Calculated properties

Q: What does r2SCAN+rVV10 give for C16H10HgN4O2 (space group P-1, #2)?
A: The effective mass of electrons at an angle of 24° to [1−10] is 0.75 m₀, the conduction-band effective mass at 13° from the c axis is 1.3 m₀ and the effective mass of electrons at an angle of 23° to [110] is 1.7 m₀.

Task: estimate the r2SCAN+rVV10 result for HgBiBr5 (space group C2/c, #15).
Answer: energy above the convex hull 72 meV per atom, cohesion energy 2.15 eV/atom, crystallographic density Dx 5.58 g/cm³ and ΔHf (incl. SOC) -0.573 eV/atom